DFT results

| Formula | Symmetry | Theory | Total magnetic moment [μB/formula unit] |
|---|---|---|---|
| Ba5 Cr5 O14 | P$\bar{3}$m1, #164 | r2SCAN | 0.00 |
| Ge1 O6 Pb2 Ti1 | Fm$\bar{3}$m, #225 | HSE06 | 0.00 |
| kesterite copper cadmium germanium sulfide | I$\bar{4}$, #82 | r2SCAN+rVV10 | 0.00 |
| Mg1 Ni2 O3 | I4/mmm, #139 | r2SCAN | 0.00 |
| Ti2RhIn | P4/mmm | r2SCAN | 0.00 |
| BaPtO3 | Pm-3m | vdW-DF3-opt2 | 0.00 |
| Fe2GeO4 | Fd-3m | AM05 | 8.00 |
| Cu3GeO5 | P-1 | HSE06 | 0.00 |